First-principles data

We ran a learned potential, harmonic, on a structure that the potential relaxed and DFT didn't on Mo7O(P2O7)6 (space group P1) and found that its upper-to-lower edge frequency ratio of the lowest phonon band gap (machine-learning potential, 1 if no gap) is 1.06, its zero-point vibrational energy (ZPVE) from a machine-learning interatomic potential is 96.7 meV/atom and its harmonic lattice entropy at 298 K from ML force field phonons is 942 J/(mol K).